At the r²SCAN+U level, SrLaMn2O6 (space group I-42m) shows a NN Mn–O separation of 1.94 Å, a NN La–O separation of 2.53 Å and a NN Sr–O separation of 2.59 Å.
At the r2SCAN level, perovskite SmRhO₃ (600 K) shows a grain-interior phonon thermal conductivity parallel to a at 100 nm grain size of 3.3 W/m-K, a lattice contribution to the thermal conductivity along b within one grain of size 100 nm of 2.9 W/m-K and an intragranular κ_lat along the c axis (grain size 100 nm) of 2.7 W/m-K.
At the r2SCAN level, cubic Nb1 Ta1 Ti1 Zr1 (space group F-43m, No. 216) shows a ΔEf of 0.09 eV atom⁻¹.
At the r²SCAN+rVV10 shifted to the HSE06 gap level, trigonal Ba2 Sb2 Sr1 (space group P-3m1, No. 164) shows an index of refraction at 589 nm for light polarized perpendicular to the c-axis of 3.34 and an index of refraction along c at a wavelength of 589 nm of 3.36.